Simulation summary

BaPbP (P4/nmm, No. 129) / DFT-r2SCAN / conventional cell volume 203.6 Å³ / number of atoms in the cell 6
Sc5Y3N8 (P4mm) / DFT-HSE06 / unit cell volume (Z = 1) 201.8 Å³
Ta2Se3 (P21/m) / DFT-PBE / cell volume (Z = 2) 204.1 Å³
Re2S3Te (Imm2, No. 44) / PBE+D3(BJ) / unit cell volume 444.4 Å³ / number of formula units Z 4
Mn5Pt (C2/m, No. 12) / DFT-PBEsol (remark: doubtful) / conventional cell volume 140.9 Å³ / number of formula units Z 2
LaYCu2Te4 (C2/m, No. 12) / DFT-PBEsol / volume of the conventional unit cell 435.5 Å³ / number of formula units Z 2
InGa3AsSb3 (Cm, No. 8) / PET-MAD-S 1.6 (machine-learned potential) / unit cell volume 377.1 Å³ / number of formula units Z 2
ZrSnS3Se (C2/m, No. 12) / PET-OMAD-S (machine-learned potential) / unit-cell volume 564.8 Å³ / number of atoms in the cell 24
WAlSi (P3_212, No. 153) / DFT-r2SCAN / conventional cell volume 127.4 Å³ / number of formula units Z 3 / volume per atom 14.16 Å³
Au2Cd3 (R-3m) / MS0 / cell volume V (hexagonal axes, 15 atoms) 282.0 Å³ / volume per atom 18.80 Å³
CdSn5O6 (Cm, No. 8) / PBE+D3(BJ) / cell volume V 416.6 Å³ / number of atoms in the cell 24
Zr2Hf4TaMoGe4 (I4mm, No. 107) / N12 / unit-cell volume (Z = 2) 434.6 Å³